RPBE run on CdMgNa₂ [P6₃/mmc, #194] finished: cell volume = 244.4 Å³, number of formula units Z = 2, volume per atom = 30.54 Å³
r2SCAN+rVV10 run on C20H15AuN2Sn [C2/c] finished: cell volume (156 atoms) = 1789 Å³, volume per atom = 11.47 Å³
DFT-r2SCAN run on In2Sn5 [Immm] finished: cell volume = 388.4 Å³, number of formula units Z = 2
DFT-HSE06 run on AsCu₂Ga₆P₃Te₄ [Fmm2, #42] finished: cell volume (Z = 4) = 1538 Å³, volume per atom = 24.02 Å³
DFT-r2SCAN run on TaV4B4 [I4/mmm] finished: cell volume = 185.2 Å³, number of formula units Z = 2
DFT-PBEsol run on GeO₆Si₂ [C222, #21] finished: cell volume = 267.6 Å³, number of atoms in the cell = 18, volume per atom = 14.86 Å³
rev-vdW-DF2 run on Zr4O [Pm-3m] finished: cell volume = 92.73 Å³, number of atoms in the cell = 5, volume per atom = 18.55 Å³
DFT-PBEsol run on CSi₃ [P2/m, #10] finished: cell volume (8 atoms) = 108.2 Å³
GFN1-xTB (tight binding) run on In2PAs [P3m1] finished: cell volume = 109.0 Å³, number of formula units Z = 1
DFT-PBEsol run on NbO₈Si₂Zr [I-4m2, #119] finished: cell volume = 257.5 Å³, number of formula units Z = 2
PET-OMat-S (machine-learned potential) run on Mn3Co [Pm-3m] finished: cell volume (4 atoms) = 44.59 Å³
r2SCAN+D3(BJ) run on S₂SeZr [Pm, #6] finished: cell volume (Z = 2) = 177.0 Å³, volume per atom = 22.12 Å³
r2SCAN+rVV10 run on YBO3 [R32] finished: cell volume (hexagonal axes, 15 atoms) = 177.9 Å³
PET-OMAD-S (machine-learned potential) run on Al4SSe5 [C2/m] finished: cell volume = 405.6 Å³, number of formula units Z = 2
DFT-PBEsol run on AsCaLi [Pnma, #62] finished: cell volume (12 atoms) = 239.5 Å³
r2SCAN+U run on Mg₈Mo₁₆NO₃₁ [Cm, #8] finished: cell volume (Z = 2) = 1350 Å³
vdW-DF-cx run on LuFe2O4 [R-3m] finished: cell volume (hexagonal axes, Z = 3) = 249.9 Å³
MACE-MPA-0 (machine-learned potential) run on Ba₂NbO₆Ti [P4/mmm, #123] finished: cell volume = 137.9 Å³, number of atoms in the cell = 10
r2SCAN+rVV10 run on Al2GaBAs4 [Pmm2] finished: cell volume (Z = 1) = 162.1 Å³
DFT-PBE run on alpha-GeTe [R3m, #160] finished: cell volume (hexagonal axes, Z = 3) = 169.0 Å³
DFT-PBEsol run on In3Ga3Sb2As4 [P3m1] finished: cell volume (12 atoms) = 329.7 Å³
BEEF-vdW run on Al₃As₃InN [Pmm2, #25] finished: cell volume (8 atoms) = 165.8 Å³
rSCAN run on Cu₂MgSe₂ [P-4m2, #115] finished: cell volume (5 atoms) = 97.67 Å³
DFT-PBEsol run on AuCdNaS₂ [P3m1, #156] finished: cell volume = 109.8 Å³, number of atoms in the cell = 5, volume per atom = 21.95 Å³